Simulation summary

| Formula | Space group | Functional | Result |
|---|---|---|---|
| Cd2SiO4 | R-3 | r2SCAN+rVV10 | conventional cell volume (hexagonal axes, 126 atoms) 1725 Å³; volume per atom 13.69 Å³ |
| Li5Ni2CrO4F4 | C2/m | r2SCAN+U | unit cell volume 275.2 Å³; number of atoms in the cell 32; volume per atom 8.600 Å³ |